## MnPd5Cu2 (space group I4/mmm)
r²SCAN results
energy above the convex hull: 34 meV/atom
E_coh per atom: 4.15 eV atom⁻¹
N(EF): 0.59 per eV per atom
γ_band: 11.04 mJ/(mol K²)
ρ: 10.5 g/cm³

## ordered CdSnSb0.5P1.5 (space group C2)
r2SCAN+rVV10 results
constant-volume heat capacity (Cv, 50 K): 34.8 J/(mol K)
constant-volume heat capacity (Cv, 100 K): 60.8 J/(mol K)
constant-volume heat capacity (Cv, 200 K): 84.8 J/(mol K)
constant-volume heat capacity (Cv, 298 K): 92.4 J/(mol K)
constant-volume heat capacity (Cv, 600 K): 97.6 J/(mol K)
constant-volume heat capacity (Cv, 1000 K): 99.2 J/(mol K)

## Sr4Ga11Si12 (space group Pm-3n), element: Sr
a learned potential, harmonic, on a structure that the potential relaxed and DFT didn't results
upper-to-lower edge frequency ratio of the lowest phonon band gap (machine-learning potential, 1 if no gap): 1.07
MLIP zero-point energy E_ZPE: 35.3 meV/atom
vibrational entropy at 298 K by a learned potential: 926 J/(mol K)
centroid of the Sr partial VDOS from a machine-learned force field (MLFF): 62 cm^-1
MLIP-predicted per-axis RMS thermal displacement of Sr atoms at 298 K: 0.201 Å

## V4AlC2P (space group P-6m2)
PBEsol+DMFT results
electronic specific heat coefficient: 8.208 mJ/(mol K²)

## Hf4Fe3Co (space group P4/mmm)
PBEsol+DMFT results
electronic specific heat coefficient: 20.480 mJ/(mol K²)

## Zr2Pt9Bi (space group P4/mmm)
r²SCAN results
energy above the convex hull: 70 meV/atom
E_coh per atom: 6.13 eV atom⁻¹
N(EF): 0.32 per eV per atom
γ_band: 9.1 mJ/(mol K²)
ρ: 17.72 g/cm³
E_form (SOC): -0.679 eV atom⁻¹

## Th2Se3 (thorium sesquiselenide) (space group Pnma)
r2SCAN+rVV10 results
energy above the convex hull: 0.0 meV/atom
E_coh per atom: 6.14 eV atom⁻¹
N(EF): 0.46 per eV per atom
γ_band: 5.45 mJ/(mol K²)
ρ: 8.91 g/cm³
E_form (SOC): -1.969 eV atom⁻¹
experimental value: formation enthalpy = -936 kJ/mol (298 K, static bomb calorimetry)

## Cu2HgIn2S5 (space group Cm)
r²SCAN results
vib. entropy (50 K): 63 J/(mol K)
vib. entropy (100 K): 142 J/(mol K)
vib. entropy (200 K): 269 J/(mol K)
vib. entropy (298 K): 357 J/(mol K)
vib. entropy (600 K): 524 J/(mol K)
vib. entropy (1000 K): 650 J/(mol K)